Q: What does r2SCAN+rVV10 give for Ba3Au2 (space group R-3m, no. 166)?
A: The CIELAB lightness is 86, the CIELAB a* (+ red, − green) is -2, the CIELAB b* is -1 and the metric chroma C*_ab is 3.